r2SCAN gives Sc₂ZrAgN in P4/mmm, #123 an energy above hull of 41 meV/atom, a cohesive energy of 5.23 eV/atom, a states at Fermi level of 0.77 per eV per atom, an unenhanced Sommerfeld coefficient of 9.05 mJ/(mol K²) and a density of 5.80 g/cm³.